First-principles data

## cubic ThPb$_3$ [No. 221]
r2SCAN meta-GGA results
cell volume: 117.3 Å³
number of formula units Z: 1